DFT results

Formula	Symmetry	Case	Functional	Remark	Result
Cd<sub>3</sub>HgTe<sub>4</sub>	I-42m	cadmium-site antimony (site 2 of 2), on 1 of 15 sublattice sites	r²SCAN	doubtful	substitution energy 2.57 eV
Sc<sub>3</sub>Mg<sub>2</sub>Ru	P4/mmm	-	r²SCAN	-	worst-axis resistivity scaling figure of merit ρ<sub>0</sub> × λ 27.2 ×10⁻¹⁶ Ω m²
TaCoSi	Pnma	-	Meep, on r2SCAN	-	wire-grid polarizer extinction ratio at 365 nm 31.3 dB; transmittance of the wire-grid polariser at a wavelength of 365 nm 65 %
Co3NiPt4	P4/mmm	(101) surface	r²SCAN	-	work function φ 4.59 eV
Hf<sub>2</sub>ZrCu<sub>4</sub>Ge<sub>4</sub>	Immm	-	r²SCAN	-	zz component of the Hf electric-field-gradient tensor in its principal axis system 5.96 ×10²¹ V/m²; asymmetry parameter of the electric field gradient at Hf 0.64; magnitude of C<sub>Q</sub>(Hf) 486 MHz; highest-frequency Hf NQR line 99.6 MHz; zz component of the Zr electric-field-gradient tensor in its principal axis system -2.00 ×10²¹ V/m²; asymmetry parameter of the electric field gradient at Zr 0.42
Mg2Ge3O8	P4332	-	MPB, on r2SCAN with the gap of HSE06	-	smallest centre-to-centre separation of a waveguide pair at λ = 532 nm 1406 nm
Zr4Ti3Co2	C2/m	-	r²SCAN	-	net spin moment 0.00 μ_B/atom
RhSbP	P21/c	-	r²SCAN	-	C<sub>44</sub> 82.4 GPa; C<sub>55</sub> 75.9 GPa; C<sub>66</sub> 104 GPa; C<sub>15</sub> 15.7 GPa; C<sub>25</sub> -18.2 GPa; C<sub>35</sub> -28.0 GPa